Simulation summary

| crystal | symmetry | functional | lightness in the CIE L*a*b* color space | colour parameter a* | colour coordinate b* | C* |
|---|---|---|---|---|---|---|
| Ba₂Ag₄In₃Sn intermetallic | P4̄m2 | r2SCAN meta-GGA | 85 | -4 | 12 | 13 |
| AgGa₅ intermetallic | Cmmm | r2SCAN meta-GGA | 95 | 0.00 | 0.00 | 0.00 |
| copper aluminum sulfide (CuAl₂S₄) | Fd3̄m | r2SCAN meta-GGA | 33 | 0.00 | -16 | 16 |
| Ta₂PdSe₄S₂ | C2/m | r2SCAN+rVV10 | 66 | 1 | -2 | 2 |
| Ba2CaAl2Ge2 | Immm | r2SCAN meta-GGA | 72 | 1 | -1 | 1 |
| La₆SnSe₃S₂ | C2/m | r2SCAN+rVV10 | 60 | 1 | 5 | 5 |
| Y4MgRuZn2 | R-3m | r2SCAN meta-GGA | 76 | 1 | -2 | 2 |
| lanthanum iridium arsenide (LaIr₂As₂) | P4/nmm | r2SCAN meta-GGA | 73 | 3 | 3 | 4 |
| TmPtAl | Pnma | r2SCAN meta-GGA | 77 | 4 | 2 | 5 |
| SrMg₂Ga₆ intermetallic | Immm | r2SCAN meta-GGA | 83 | -2 | -1 | 2 |
| Sn4SbSe3 | I4/mmm | r2SCAN+rVV10 | 84 | -1 | -3 | 3 |
| ZrPd₂Cd intermetallic | Fm3̄m | r2SCAN meta-GGA | 68 | -3 | -1 | 3 |